DFT results

crystal	symmetry	case	method	remark	result	lab value
α-quartz SiO2	P3221	N on O's site	r2SCAN with HSE06 band edges	-	(0/+) donor level above the valence band 1.38 eV; (0/+) donor level below the conduction band 6.40 eV; (-/0) acceptor level above the valence band 3.79 eV; (-/0) acceptor level below the conduction band 3.99 eV	-
orthorhombic CoY₂C	Immm	-	r2SCAN+rVV10	-	E_exfol 120.6 meV/Å²; exfoliation energy E_exf 387 meV per atom; Fermi-level DOS of the isolated layer 0.69 per eV per atom; single-layer work function Φ 3.47 eV; net magnetic moment of the monolayer 2.07 μB per formula unit	-
tetragonal SnIn₂CdAs₄	I4̄2m	-	r2SCANh	-	heat of formation -0.32 eV per atom	-
orthorhombic Ga₃Cu₂Ba	Cmcm	-	r2SCAN	-	occupation n_5p per Ba atom 5.9; occupied Ba 5p band centre relative to EF -13.90 eV; occupation n_3d per Cu atom 9.7; occupied Cu 3d band centre relative to EF -3.50 eV; occupation n_4s per Ga atom 1.2; occupied Ga 4s band centre relative to EF -6.75 eV	-
Bi2O3	P63mc	-	HSE06	-	optical dielectric constant 6.68; refractive index (RI) 2.59; optical anisotropy Δn 0.016; reflectivity below the band gap 0.196; optical polarizability 11.9 Å³ per formula unit	Bi2O3 (monoclinic, P21/c): refractive index 2.45 (at 589 nm, only one index listed)
scheelite ZrGeO₄	-	+1.5% biaxial (001) strain at constant perpendicular cell length	r2SCAN	-	minimum optical phonon frequency ω_min at the Γ point (imaginary modes negative) 168.4 cm-1	-
monoclinic TaY₂LiS₆	P2₁/c	nonmagnetic calculation	r2SCAN+rVV10	-	atomic volume 19.9 Å^3/atom	-
zircon-type ScAsO₄	-	Scᵢ	r2SCAN with HSE06 band edges	-	(+/3+) transition level above the valence band 3.10 eV; (+/3+) transition level below the conduction band 2.90 eV; (-/+) transition level above the valence band 4.29 eV; (-/+) transition level below the conduction band 1.71 eV	-
monoclinic SnPbCdZnK₂Rb₂	Cm	1/1 superlattice	PET-MAD-S 1.6 (machine-learned potential)	-	arithmetic mean of the Voigt and Reuss shear moduli 6.99 GPa; Hill Young's modulus EH 17.75 GPa; maximum phonon frequency at Γ (simulation cell) 220.7 cm-1; VRH Poisson's ratio 0.270; vL (polycrystal) 2.372 km s⁻¹; polycrystalline transverse sound velocity 1.331 km s⁻¹	-
trigonal YErCBr₂	P3m1	-	HSE06	4f levels left out	calculated minimum direct band gap 1.65 eV	-
monoclinic Pt₃Rh₄Ru₂	C2/m	-	r2SCAN	-	real dielectric function ε1(633 nm) -34; imaginary part of the relative permittivity at 633 nm 35	-
monoclinic Sn₆NiCo	C2/m	-	r2SCAN	-	lightness (L*) 83; a* value 1; CIELAB b* (+ yellow, − blue) 2; C* value in CIELAB color space 2	-
In2BP3O12	P63/m	-	r2SCAN	-	single-crystal elastic constant C11 130 GPa; single-crystal elastic constant C12 14.9 GPa; single-crystal elastic constant C13 46.7 GPa; single-crystal elastic constant C33 128 GPa; single-crystal elastic constant C44 25.9 GPa	-
monoclinic Np₂NCl₃	C2/m	-	r2SCAN+U	-	atomic volume 25.2 Å^3/atom	-
hexagonal InHgY	P6₃mc	-	r2SCAN	-	atomic volume 24.8 Å^3/atom	-
orthorhombic AgCaSb	Pnma	-	r2SCAN	-	me* 0.49 m_e	-
Ta6C3N	R3	neutral Ta vacancy, site 9b at 0.01 0.67 0.17, Ta-rich	r2SCAN	-	formation energy 3.71 eV	-
triclinic Ga₅Zn₂Ag₂	P1̄	-	r2SCAN	-	real dielectric function ε1(633 nm) -21; imaginary part of the relative permittivity at 633 nm 35	-
triclinic Hg₂Zn₃MgS₆	P1	-	MACE-MPA-0 (machine-learned potential)	without LO-TO splitting	highest phonon wavenumber at q = 0 (without LO–TO splitting) 324 cm-1	-
tetragonal Ni₅CuLi₂	I4/mmm	-	PBEsol	-	atomic volume 10.5 Å^3/atom	-
cubic ZnCuRhMg	F4̄3m	-	r2SCAN	-	occupation n_4d per Rh atom 8.9; occupied Rh 4d band centre relative to EF -2.37 eV; occupation n_3d per Cu atom 9.8; occupied Cu 3d band centre relative to EF -3.30 eV; occupation n_3d per Zn atom 10; occupied Zn 3d band centre relative to EF -7.33 eV	-
orthorhombic Cu₃Sr₂O₅	Cmmm	Br(O) (site 1 of 3), dopant: Br, 20%	HSE06	-	density of states N(E) averaged over approximately EF ± 0.4 eV 0.120 states/eV per atom	-
Ca(111)/RuGa₂(001) interface	-	-	r2SCAN+rVV10	this method failed a lab check: work of separation	work of interfacial separation 2.09 J m-2	-
cubic SnPdIrZr	F4̄3m	-	r2SCAN	-	occupation n_5s per Sn atom 1.3; occupied Sn 5s band centre relative to EF -8.69 eV; occupation n_5p per Sn atom 2.9; occupied Sn 5p band centre relative to EF -4.14 eV	-
monoclinic AlBr₃	P2₁/c	-	r2SCAN	-	a 7.591 Å; unit-cell edge length b 7.216 Å; c-axis length 10.450 Å; interaxial angle β 97.00 deg	-
monoclinic Nd₄N₂Se₃	C2/c	-	r2SCAN	-	root-mean-square displacement of selenium atoms along a at 298 K 0.088 Å; rms displacement u_rms of Se along [010] at T = 298 K 0.089 Å; √⟨u_c²⟩ of Se at 298 K 0.109 Å	-
Zr4Ga2S	C2/m	-	r2SCAN	-	imaginary part of the interband dielectric function averaged over 800–2500 nm 28.1; spectrally averaged (700–1350 nm) volume-normalised absorption of a small nanosphere in water 5.6 μm² per μm³; spectrally averaged (400–700 nm) volume-normalised absorption of a small nanosphere in water 15.3 μm² per μm³	-
CoP4O12	P-1	-	HSE06	-	maximum magnitude of the atomic-sphere moment μ(Co) 3.18 μ_B; maximum magnitude of the atomic-sphere moment μ(O) 0.36 μ_B	-
rhombohedral AuTa₁₄S₂	R3̄	V(S)×, S-rich	r2SCAN	-	unrelaxed formation energy E_f 3.88 eV; change in net magnetisation 0.0 μ_B	-
hexagonal CuPdLa₂Ge₂	P6̄m2	-	r2SCAN	-	atomic volume 22.7 Å^3/atom	-
rutile NbO₂	-	at p = 2.5 GPa	PET-OMat-S (machine-learned potential)	-	minimum optical phonon frequency ω_min at the Γ point (imaginary modes negative) 94.57 cm-1	-
tetragonal GaAc₅Te₄	I4/m	-	r2SCAN+rVV10	-	atomic volume 37.2 Å^3/atom	-